compound & space group & theory & result \\
\hline
orthorhombic Ca₄CoSn₈ & Pmm2, #25 & r²SCAN & convex hull distance ΔE_hull 106 meV atom⁻¹; E_coh per atom 3.41 eV per atom; DOS at EF 0.50 per eV per atom; bare electronic specific heat coefficient γ 15.3 mJ/(mol K²); crystal density 5.72 g cm⁻³; spin-orbit-corrected formation energy per atom -0.400 eV per atom \\
orthorhombic B₃CrTi & Cmcm, #63 & r²SCAN & convex hull distance ΔE_hull 48 meV atom⁻¹; E_coh per atom 6.14 eV per atom; DOS at EF 0.46 per eV per atom; bare electronic specific heat coefficient γ 5.40 mJ/(mol K²); crystal density 5.14 g cm⁻³ \\
hexagonal Ca₆P₂Pt & P-62m, #189 & r2SCAN+rVV10 & convex hull distance ΔE_hull 70 meV atom⁻¹; E_coh per atom 3.90 eV per atom; DOS at EF 0.45 per eV per atom; bare electronic specific heat coefficient γ 9.54 mJ/(mol K²); crystal density 3.63 g cm⁻³; spin-orbit-corrected formation energy per atom -0.959 eV per atom \\
monoclinic CCo₂Sc₂Sn₂ & C2/m, #12 & r²SCAN & convex hull distance ΔE_hull 105 meV atom⁻¹; E_coh per atom 4.87 eV per atom; DOS at EF 0.62 per eV per atom; bare electronic specific heat coefficient γ 10.22 mJ/(mol K²); crystal density 6.51 g cm⁻³; spin-orbit-corrected formation energy per atom -0.345 eV per atom \\
tetragonal B₂GeV₅ & I4/mcm, #140 & r²SCAN & convex hull distance ΔE_hull 0.0 meV atom⁻¹; E_coh per atom 5.63 eV per atom; DOS at EF 0.44 per eV per atom; bare electronic specific heat coefficient γ 8.24 mJ/(mol K²); crystal density 6.40 g cm⁻³ \\
hexagonal CuZnZr & P6₃/mmc, #194 & r²SCAN & convex hull distance ΔE_hull 41 meV atom⁻¹; E_coh per atom 3.93 eV per atom; DOS at EF 0.54 per eV per atom; bare electronic specific heat coefficient γ 3.81 mJ/(mol K²); crystal density 7.71 g cm⁻³ \\
tetragonal GeNdTi & P4/nmm, #129 & r²SCAN & convex hull distance ΔE_hull 8 meV atom⁻¹; DOS at EF 0.73 per eV per atom; bare electronic specific heat coefficient γ 5.16 mJ/(mol K²); crystal density 6.46 g cm⁻³; total magnetic moment without the 4f contribution 1.64 μB per formula unit \\
Hf2NbZn & P4/mmm & r²SCAN & convex hull distance ΔE_hull 93 meV atom⁻¹; E_coh per atom 5.22 eV per atom; DOS at EF 0.63 per eV per atom; bare electronic specific heat coefficient γ 5.92 mJ/(mol K²); crystal density 11.38 g cm⁻³; spin-orbit-corrected formation energy per atom -0.059 eV per atom \\
cubic LiMgPdSn & F-43m, #216 & r²SCAN & convex hull distance ΔE_hull 0.0 meV atom⁻¹; E_coh per atom 3.26 eV per atom; DOS at EF 0.26 per eV per atom; bare electronic specific heat coefficient γ 2.44 mJ/(mol K²); crystal density 6.32 g cm⁻³; spin-orbit-corrected formation energy per atom -0.594 eV per atom \\
orthorhombic Au₁₀BiCa & Pmmm, #47 & r²SCAN & convex hull distance ΔE_hull 47 meV atom⁻¹; E_coh per atom 3.40 eV per atom; DOS at EF 0.35 per eV per atom; bare electronic specific heat coefficient γ 9.8 mJ/(mol K²); crystal density 14.81 g cm⁻³; spin-orbit-corrected formation energy per atom -0.189 eV per atom \\
orthorhombic NiPSe & Pmn2₁, #31 & r²SCAN & convex hull distance ΔE_hull 54 meV atom⁻¹; E_coh per atom 3.85 eV per atom; DOS at EF 0.60 per eV per atom; bare electronic specific heat coefficient γ 4.26 mJ/(mol K²); crystal density 5.89 g cm⁻³ \\
orthorhombic AuBa₂GaTe₅ & Cmc2₁, #36 & r2SCAN+rVV10 & convex hull distance ΔE_hull 105 meV atom⁻¹; E_coh per atom 3.63 eV per atom; DOS at EF 0.14 per eV per atom; bare electronic specific heat coefficient γ 2.97 mJ/(mol K²); crystal density 6.44 g cm⁻³; spin-orbit-corrected formation energy per atom -0.975 eV per atom \\
rhombohedral BiMg₅ & R32, #155 & r²SCAN & convex hull distance ΔE_hull 117 meV atom⁻¹; E_coh per atom 1.82 eV per atom; DOS at EF 0.50 per eV per atom; bare electronic specific heat coefficient γ 7.08 mJ/(mol K²); crystal density 3.84 g cm⁻³; spin-orbit-corrected formation energy per atom -0.004 eV per atom \\
rhombohedral Ag₂AsBPd₆ & R-3, #148 & r²SCAN & convex hull distance ΔE_hull 46 meV atom⁻¹; E_coh per atom 4.15 eV per atom; DOS at EF 0.27 per eV per atom; bare electronic specific heat coefficient γ 6.3 mJ/(mol K²); crystal density 9.99 g cm⁻³ \\
MgCoCu & Imma & r²SCAN & convex hull distance ΔE_hull 101 meV atom⁻¹; E_coh per atom 3.42 eV per atom; DOS at EF 0.53 per eV per atom; bare electronic specific heat coefficient γ 3.78 mJ/(mol K²); crystal density 5.91 g cm⁻³ \\
orthorhombic Hf₈RuTe₆ & Pmmn, #59 & r²SCAN & convex hull distance ΔE_hull 32 meV atom⁻¹; E_coh per atom 5.47 eV per atom; DOS at EF 0.45 per eV per atom; bare electronic specific heat coefficient γ 15.9 mJ/(mol K²); crystal density 10.04 g cm⁻³; spin-orbit-corrected formation energy per atom -0.744 eV per atom \\
tetragonal AuIn₄Pt₃Sr₂ & P-4m2, #115 & r²SCAN & convex hull distance ΔE_hull 33 meV atom⁻¹; E_coh per atom 4.12 eV per atom; DOS at EF 0.44 per eV per atom; bare electronic specific heat coefficient γ 10.3 mJ/(mol K²); crystal density 9.84 g cm⁻³; spin-orbit-corrected formation energy per atom -0.730 eV per atom \\
tetragonal Al₃Co₂Rh & P4/mmm, #123 & r²SCAN & convex hull distance ΔE_hull 8 meV atom⁻¹; E_coh per atom 5.02 eV per atom; DOS at EF 0.21 per eV per atom; bare electronic specific heat coefficient γ 3.00 mJ/(mol K²); crystal density 6.95 g cm⁻³ \\
infinite-layer BaCuO₂ & - & r²SCAN & convex hull distance ΔE_hull 66 meV atom⁻¹; E_coh per atom 4.70 eV per atom; DOS at EF 0.09 per eV per atom; bare electronic specific heat coefficient γ 0.84 mJ/(mol K²); crystal density 6.41 g cm⁻³ \\
La2Au3ZnGa4 & P-4m2 & r²SCAN & convex hull distance ΔE_hull 0.0 meV atom⁻¹; E_coh per atom 3.82 eV per atom; DOS at EF 0.41 per eV per atom; bare electronic specific heat coefficient γ 9.6 mJ/(mol K²); crystal density 9.81 g cm⁻³; spin-orbit-corrected formation energy per atom -0.752 eV per atom \\
orthorhombic Fe₃S₈Ta₂ & Pbam, #55 & r²SCAN & convex hull distance ΔE_hull 56 meV atom⁻¹; E_coh per atom 4.92 eV per atom; DOS at EF 0.15 per eV per atom; bare electronic specific heat coefficient γ 4.5 mJ/(mol K²); crystal density 5.20 g cm⁻³; spin-orbit-corrected formation energy per atom -0.798 eV per atom \\
orthorhombic S₂Sc₃Si & Immm, #71 & r²SCAN & convex hull distance ΔE_hull 10 meV atom⁻¹; E_coh per atom 5.48 eV per atom; DOS at EF 0.29 per eV per atom; bare electronic specific heat coefficient γ 4.02 mJ/(mol K²); crystal density 3.36 g cm⁻³ \\
ZrTa2Se6 & C2/m & r2SCAN+rVV10 & convex hull distance ΔE_hull 41 meV atom⁻¹; E_coh per atom 5.43 eV per atom; DOS at EF 0.47 per eV per atom; bare electronic specific heat coefficient γ 9.99 mJ/(mol K²); crystal density 7.39 g cm⁻³; spin-orbit-corrected formation energy per atom -1.106 eV per atom \\
Ca12Bi4N3S & Im-3m & r2SCAN+rVV10 & convex hull distance ΔE_hull 36 meV atom⁻¹; E_coh per atom 4.01 eV per atom; DOS at EF 0.15 per eV per atom; bare electronic specific heat coefficient γ 7.2 mJ/(mol K²); crystal density 4.70 g cm⁻³; spin-orbit-corrected formation energy per atom -1.276 eV per atom \\
orthorhombic Ni₃Si₅Y₂ & Ibam, #72 & r²SCAN & convex hull distance ΔE_hull 0.0 meV atom⁻¹; E_coh per atom 5.36 eV per atom; DOS at EF 0.25 per eV per atom; bare electronic specific heat coefficient γ 5.8 mJ/(mol K²); crystal density 5.52 g cm⁻³ \\
tetragonal CCaMo₂Si₂ & P4/mmm, #123 & r²SCAN & convex hull distance ΔE_hull 69 meV atom⁻¹; E_coh per atom 5.38 eV per atom; DOS at EF 0.43 per eV per atom; bare electronic specific heat coefficient γ 6.12 mJ/(mol K²); crystal density 5.24 g cm⁻³ \\
tetragonal AuCuIr & P4/nmm, #129 & r²SCAN & convex hull distance ΔE_hull 63 meV atom⁻¹; E_coh per atom 4.79 eV per atom; DOS at EF 0.37 per eV per atom; bare electronic specific heat coefficient γ 2.58 mJ/(mol K²); crystal density 17.29 g cm⁻³; spin-orbit-corrected formation energy per atom 0.019 eV per atom \\
trigonal La₂Pd₆Sn & P-3m1, #164 & r²SCAN & convex hull distance ΔE_hull 53 meV atom⁻¹; E_coh per atom 4.76 eV per atom; DOS at EF 0.69 per eV per atom; bare electronic specific heat coefficient γ 14.67 mJ/(mol K²); crystal density 9.54 g cm⁻³; spin-orbit-corrected formation energy per atom -0.787 eV per atom \\
CrFeP & P-62m & r²SCAN & convex hull distance ΔE_hull 53 meV atom⁻¹; E_coh per atom 4.30 eV per atom; DOS at EF 0.36 per eV per atom; bare electronic specific heat coefficient γ 2.52 mJ/(mol K²); crystal density 6.66 g cm⁻³ \\
tetragonal Al₄AuY₅ & P4/mmm, #123 & r²SCAN & convex hull distance ΔE_hull 53 meV atom⁻¹; E_coh per atom 4.36 eV per atom; DOS at EF 0.49 per eV per atom; bare electronic specific heat coefficient γ 11.5 mJ/(mol K²); crystal density 5.32 g cm⁻³; spin-orbit-corrected formation energy per atom -0.531 eV per atom \\
ZrPd5Zn4 & P4/mmm & r²SCAN & convex hull distance ΔE_hull 35 meV atom⁻¹; E_coh per atom 3.81 eV per atom; DOS at EF 0.37 per eV per atom; bare electronic specific heat coefficient γ 8.8 mJ/(mol K²); crystal density 9.96 g cm⁻³ \\
cubic Ca₆Mg₂O & Fm-3m, #225 & r²SCAN & convex hull distance ΔE_hull 68 meV atom⁻¹; E_coh per atom 2.78 eV per atom; DOS at EF 0.87 per eV per atom; bare electronic specific heat coefficient γ 18.36 mJ/(mol K²); crystal density 1.89 g cm⁻³ \\